First-principles data

compound  space group  measured  functional  computed G₀W₀ quasiparticle band gap [eV]
Ba2Bi2O5  P21/c, monoclinic  -  G0W0 from r²SCAN  3.21
CaC2  I4/mmm, tetragonal  -  G0W0 from r²SCAN  3.53
Sr2TeBr2  P-3m1  -  G0W0 from r²SCAN  4.86
LiBC  P63/mmc, hexagonal  -  G0W0 from r²SCAN  1.71
Zn2TeSe  R3m, rhombohedral  ZnSe0.5Te0.5 (alloy, F-43m): band gap = 2.12 eV  G0W0 from r²SCAN  1.88